First-principles data

PaIrPd2 (P4/mmm)
functional: r2SCAN
energy above the convex hull: 0.0 meV atom⁻¹
cohesive energy: 6.27 eV/atom
DOS(E_F): 0.21 per eV per atom
unenhanced Sommerfeld coefficient γ: 1.96 mJ/(mol K²)
D_calc: 15.35 g/cm3
formation energy per atom including spin-orbit coupling: -0.872 eV/atom

1T-NbTe2 (P-3m1)
functional: PBEsol+DMFT
electronic heat capacity coefficient: 5.568 mJ/(mol K²)
measured: NbTe2 (C2/m): Sommerfeld coefficient = 3 mJ/(mol K²)